Simulation summary

GGA-PBEsol run on cinnabar-type HgSe finished: unit cell volume = 151.9 Å³, number of formula units Z = 3
rVV10 run on Ta2Al3Sn in Fmmm finished: unit cell volume (Z = 4) = 536.0 Å³
r²SCAN run on SrLa2O4 in Cmcm finished: unit cell volume = 487.2 Å³, number of atoms in the cell = 28
GGA-PBEsol run on In7Sb5As2 in R3m finished: unit cell volume (hexagonal axes) = 1377 Å³, number of atoms in the cell = 42
r2SCAN+rVV10 run on CrMo2S2Se4 in P3m1 (remark: not the ground state; doubtful) finished: unit cell volume (Z = 1) = 177.5 Å³, volume per atom = 19.72 Å³
r²SCAN run on Sc2BeP2S in P-6m2 finished: unit cell volume = 128.0 Å³, number of formula units Z = 1
Tersoff (force field) run on Ge finished: unit cell volume = 181.0 Å³, number of atoms in the cell = 8
GGA-PBEsol run on Au5Mo in P2/m finished: unit cell volume = 101.0 Å³, number of atoms in the cell = 6